When La2N4NbO2Ta (#6) (on the lattice of Y2TaNbN4O2) is calculated with hybrid DFT (HSE06), the average nearest-neighbour interatomic distance is 2.028 Å and the ⟨dNN⟩ (La site, 8-fold coordination) is 2.541 Å.
When the (100) surface of BaZn2AlGe (I4mm) (11.1 Å film) is calculated with DFT (r2SCAN), the average nearest-neighbour interatomic distance is 2.754 Å, the separation of the film's two opposite outermost atomic planes is 9.245 Å and the minimum interatomic distance is 2.530 Å.
We ran DFT (r2SCAN) on A15 IrV3 (#223) (+2.4% biaxial strain in the (110) plane, other dimensions held) and found that its average nearest-neighbour interatomic distance is 2.479 Å, its min. V–1NN distance is 2.405 Å and its longest V–neighbour distance in the first coordination sphere is 2.988 Å.
We ran DFT (r2SCAN) on Au12Zn3Cu (Im-3m) (+2.4% biaxial strain in the (001) plane, other dimensions held) and found that its average nearest-neighbour interatomic distance is 2.889 Å, its min. Cu–1NN distance is 2.890 Å and its longest Cu–neighbour distance in the first coordination sphere is 2.914 Å.